1. hexagonal YbAgGe (No. 189): rev-vdW-DF2 total spin moment 0.00 μB per formula unit
2. monoclinic AuAsO$_{4}$ (No. 15): DFT-PBE magnetic moment 0.00 μB per formula unit
3. rhombohedral GdFClI (No. 160): HISS (remark: another spin order may be lower) total spin moment 7.0 μB/formula unit
4. Mn3MoSe6 (R-3): DFT-r2SCAN magnetic moment per formula unit 9.19 μB
5. monoclinic LaThB$_{2}$C$_{2}$ (No. 12): DFT-r2SCAN total spin moment 0.00 μB/formula unit
6. triclinic HfH$_{2}$TeO$_{6}$ (No. 1): r2SCAN+D4 net moment per formula unit 0.00 μB
7. HfGe2Se2 (P4/nmm): r2SCAN+rVV10 net magnetic moment 0.00 μB per formula unit
8. monoclinic PdSe$_{2}$O$_{5}$ (No. 15): HSE06+D3 total magnetic moment 0.00 μB/formula unit
9. Tl2HgTe2 (Ibam): r2SCAN+rVV10 net magnetisation 0.00 μB per formula unit
10. tetragonal Ba$_{2}$ScO$_{4}$ (No. 139): DFT-r2SCAN total spin moment 1.00 μB/formula unit
11. tetragonal Li$_{2}$IrIn$_{8}$ (No. 123): DFT-r2SCAN magnetic moment 0.00 μB per formula unit
12. hexagonal Co$_{6}$AlGe$_{6}$ (No. 191): DFT-PBE total magnetic moment 0.00 μB per formula unit
13. Fe3Co2Mn (P4/mmm): RPBE (remark: another spin order may be lower) net magnetic moment 12.43 μB/formula unit
14. tetragonal Rb$_{3}$Cl$_{2}$F$_{3}$ (No. 123): DFT-r2SCAN magnetic moment per formula unit 0.00 μB
15. BeClF (I-4): r2SCAN0 total spin moment 0.00 μB per formula unit
16. orthorhombic TiHf$_{2}$NbO$_{8}$ (No. 35): WC (remark: another spin order may be lower) total spin moment 0.98 μB/formula unit
17. monoclinic Ba$_{4}$Mg$_{3}$CoF$_{16}$ (No. 8): PBE+U (remark: another spin order may be lower) total spin moment 3.00 μB/formula unit
18. tetragonal Zn$_{4}$PS$_{2}$Cl (No. 82): DFT-HSE06 total magnetic moment per formula unit 0.00 μB
19. HfMoO4(TeO3) (P21/m): r2SCAN+D4 magnetic moment 0.00 μB/formula unit
20. YPt2Si2 (P4/nmm): DFT-PBE magnetic moment 0.00 μB/formula unit
21. orthorhombic Na$_{5}$AlO$_{4}$ (No. 61): r2SCAN0 magnetic moment 0.00 μB/formula unit
22. rhombohedral Mn$_{2}$CrSbO$_{6}$ (No. 146): r2SCAN+U magnetic moment 0.00 μB per formula unit
23. monoclinic YGe$_{3}$N$_{5}$ (No. 4): DFT-r2SCAN total magnetic moment per formula unit 0.00 μB
24. tetragonal Fe$_{4}$IrAl$_{5}$ (No. 123): DFT-PBEsol (remark: another spin order may be lower) total spin moment 2.54 μB per formula unit
25. orthorhombic Ba$_{3}$FeO$_{5}$ (No. 72): r2SCAN+U total magnetic moment 0.00 μB per formula unit
26. tetragonal Pd$_{4}$Au$_{3}$In (No. 139): DFT-r2SCAN net magnetic moment 0.00 μB per formula unit
27. cubic MnRu$_{2}$Bi (No. 225): DFT-PBEsol (remark: another spin order may be lower) net magnetic moment 4.04 μB per formula unit
28. Y2MgH2 (I4/mmm): DFT-r2SCAN magnetic moment per formula unit 0.00 μB
29. Ti5AlSb2 (I4/mcm): DFT-r2SCAN total magnetic moment per formula unit 0.00 μB
30. tetragonal TiVO$_{4}$ (No. 113): DFT (LDA) (remark: other calculations of this phase find no net moment) magnetic moment 1.00 μB per formula unit
31. cubic Cu$_{2}$FeH$_{6}$ (No. 225): DFT-PBEsol (remark: another spin order may be lower) magnetic moment 1.12 μB/formula unit
32. tetragonal Ni$_{2}$AlFe (No. 123): revPBE (remark: another spin order may be lower) total magnetic moment 3.45 μB per formula unit